Formula & Space group & Theory & Result \\
\hline
LaHBrCl & R3m & r2SCAN+rVV10 & H NQCC (absolute value) 0.028 MHz; highest H NQR frequency 0.021 MHz; EFG tensor eigenvalue V$_{zz}$ for Br 1.98 ×10²¹ V/m²; EFG asymmetry parameter η at the Br site 0.00; Br NQCC (absolute value) 14.8 MHz; highest Br NQR frequency 7.39 MHz \\
Ce$_2$CoTiS$_5$ & Cmc2$_1$, no. 36 & r2SCAN & Ti NQCC (absolute value) 7.69 MHz; highest Ti NQR frequency 1.53 MHz \\
BeGaI$_3$ & Ama2, no. 40 & r2SCAN+rVV10 & Ga NQCC (absolute value) 5.04 MHz; highest Ga NQR frequency 2.60 MHz \\
MgSc$_4$S$_5$ & I4/m, no. 87 & r2SCAN & Sc NQCC (absolute value) 0.893 MHz; highest Sc NQR frequency 0.183 MHz \\
C7H16F3NO3S & P-1 & r2SCAN+rVV10 & S NQCC (absolute value) 4.28 MHz; highest S NQR frequency 2.24 MHz \\
HfNiGa & P-62m, no. 189 & r2SCAN & Ga NQCC (absolute value) 11.7 MHz; highest Ga NQR frequency 6.73 MHz \\
KNa$_2$PO$_3$S & Cm, no. 8 & r2SCAN & Na NQCC (absolute value) 2.45 MHz; highest Na NQR frequency 1.26 MHz; EFG tensor eigenvalue V$_{zz}$ for P 3.59 ×10²¹ V/m²; EFG asymmetry parameter η at the P site 0.10; EFG tensor eigenvalue V$_{zz}$ for S 15.1 ×10²¹ V/m²; EFG asymmetry parameter η at the S site 0.04 \\
SrZnMnSe$_3$ & Cmcm, no. 63 & r2SCAN & Zn NQCC (absolute value) 6.79 MHz; highest Zn NQR frequency 1.80 MHz; EFG tensor eigenvalue V$_{zz}$ for Mn 1.78 ×10²¹ V/m²; EFG asymmetry parameter η at the Mn site 0.16; Mn NQCC (absolute value) 14.2 MHz; highest Mn NQR frequency 4.24 MHz \\